PET-MAD-S 1.6 (machine-learned potential) run on hexagonal MgZnGeSb2 [P-6m2] finished: unit cell volume = 264.6 Å³, number of formula units Z = 2
PET-OMAD-S (machine-learned potential) run on monoclinic Al3As2Sb [Cm] finished: unit cell volume = 597.1 Å³, number of atoms in the cell = 24
DFT (r2SCAN) run on In2PBi [P3m1] finished: unit cell volume = 380.6 Å³, number of atoms in the cell = 12
DFT (PBE) run on tetragonal CrAu4 [I4/m] finished: unit cell volume (Z = 2) = 176.1 Å³